* Fe1 Ta2 V3 in R-3m: r²SCAN mean Bader effective charge Q_B of Ta 0.40 e, mean Bader effective charge Q_B of V 0.16 e, mean Bader effective charge Q_B of Fe -1.28 e
* Co1 Ni1 Sb1 in P4/nmm: r²SCAN mean Bader effective charge Q_B of Co 0.21 e, mean Bader effective charge Q_B of Ni -0.18 e, mean Bader effective charge Q_B of Sb -0.02 e
* Co5 Ga6 Ni1 in Cmmm: r²SCAN mean Bader effective charge Q_B of Co -0.31 e, mean Bader effective charge Q_B of Ni -0.38 e, mean Bader effective charge Q_B of Ga 0.32 e
* Au5 Bi1 Zn1 in P4/mmm: r²SCAN mean Bader effective charge Q_B of Au -0.27 e, mean Bader effective charge Q_B of Zn 0.72 e, mean Bader effective charge Q_B of Bi 0.64 e
* C10H8ClN3O2 in P-1: r²SCAN+rVV10 mean Bader effective charge Q_B of C 0.33 e, mean Bader effective charge Q_B of H 0.13 e, mean Bader effective charge Q_B of O -1.02 e, mean Bader effective charge Q_B of N -0.69 e, mean Bader effective charge Q_B of Cl -0.25 e
* B2 Cs2 Li1 Nd1 O6 in Pbcm: r²SCAN mean Bader effective charge Q_B of Cs 0.86 e, mean Bader effective charge Q_B of Li 0.90 e, mean Bader effective charge Q_B of Nd 2.24 e, mean Bader effective charge Q_B of B 2.38 e, mean Bader effective charge Q_B of O -1.60 e
* Ba1 Cr2 In1 O8 in P-3: r²SCAN+U mean Bader effective charge Q_B of Ba 1.69 e, mean Bader effective charge Q_B of In 2.08 e, mean Bader effective charge Q_B of Cr 2.15 e, mean Bader effective charge Q_B of O -1.01 e
* F4 Sn1 Tl2 in P2₁/m: r²SCAN mean Bader effective charge Q_B of Tl 0.85 e, mean Bader effective charge Q_B of Sn 1.53 e, mean Bader effective charge Q_B of F -0.80 e
* Ca2ScIrO6 in P21/c: r²SCAN mean Bader effective charge Q_B of Ca 1.61 e, mean Bader effective charge Q_B of Sc 2.07 e, mean Bader effective charge Q_B of Ir 2.04 e, mean Bader effective charge Q_B of O -1.22 e
* Cu2 Hg1 O1 in I4₁/amd: r²SCAN mean Bader effective charge Q_B of Cu 0.63 e, mean Bader effective charge Q_B of Hg -0.11 e, mean Bader effective charge Q_B of O -1.14 e
* As1 N2 S1 Zr4 in P-6m2: r²SCAN mean Bader effective charge Q_B of Zr 1.72 e, mean Bader effective charge Q_B of As -1.47 e, mean Bader effective charge Q_B of N -1.98 e, mean Bader effective charge Q_B of S -1.46 e
* Cu2 S7 Th3 in P6₃: r²SCAN mean Bader effective charge Q_B of Cu 0.45 e, mean Bader effective charge Q_B of Th 2.35 e, mean Bader effective charge Q_B of S -1.14 e